First-principles data

At the r2SCAN+rVV10 level, ThBi2 in P4/nmm shows a volume of the conventional unit cell (Z = 2) of 190.4 Å³.
According to r2SCAN meta-GGA, CuAlS2 in R-3m has a volume of the conventional unit cell (hexagonal axes, 12 atoms) of 222.0 Å³.
At the rVV10 level, ZrTe in P4/nmm shows a volume of the conventional unit cell (Z = 2) of 105.2 Å³.
According to DFT (PBEsol), GaSb in I-4m2 has a volume of the conventional unit cell of 91.29 Å³, a number of atoms in the cell of 4 and a volume per atom of 22.82 Å³.